crystal; space group; case; functional; remark; ΔHf [eV atom⁻¹]
ZnInAlS4; I-4, No. 82; -; r2SCAN+D3(BJ)-ATM; doubtful: it includes the strain energy of another functional's geometry; -1.1
Zr3PtNiMnAl3; P-6, No. 174; -; r2SCAN; -; -0.7
Cs2Rb3KBr6; C2/m; -; r2SCAN+rVV10; -; -2.0
Sc0.5Mn0.5Ni; Pm-3m, No. 221; random mixed crystal; r2SCAN; -; -0.3
Sc4HfNbCo6; I4/mmm, No. 139; -; HSE06; -; -0.5
YRuRh2C; P4/mmm, No. 123; -; r2SCAN; -; -0.4
SrCaY4O8; F-43m; -; PBEsol; -; -3.4
Nb5MnAu4; P4/mmm, No. 123; -; LDA; doubtful: it includes the strain energy of another functional's geometry; -0.1
AsP3Te6; Cm; -; HSE06+D3(BJ); -; 0.1
Cs3P; P6/mmm, No. 191; -; r2SCAN+D3(BJ); doubtful: it includes the strain energy of another functional's geometry; -0.2
Ca4SbTe2Cl; I4/mmm, No. 139; -; PET-MAD-S 1.6 (machine-learned potential); -; -1.9
Zn2Hg2SSe2Te; Amm2, No. 38; -; r2SCAN; -; -0.5
Li3Ta2BiO9; P-3m1, No. 164; -; SCAN+rVV10; -; -2.2
Ba2Cu2US5; C2/m; -; r2SCAN; -; -1.7
MgSc2Cd; Fm-3m; -; MS-PBEl; -; -0.2
ZnCd3S2Se2; Cm, No. 8; -; rev-vdW-DF2; -; -0.7
Ba3SrO4; Cmmm; -; PBEsol+D3; -; -2.9
Ba2CeFe2O6; R-3m, No. 166; -; r2SCAN+U; -; -2.6
chalcopyrite LiInTe2; I-42d; -; optB86b-vdW; -; -0.6
K2PdS2; Immm, No. 71; -; r2SCAN; -; -1.1
zinc-blende GeSi; F-43m, No. 216; -; r2SCAN+rVV10; -; 0.0
CdHg3Sn4Se4; P3m1, No. 156; -; r2SCAN; -; -0.2
Mo3Ge2Si4; Fmmm, No. 69; -; r2SCAN; -; -0.3
SrZrGeO5; C2/c, No. 15; -; r2SCAN; -; -3.0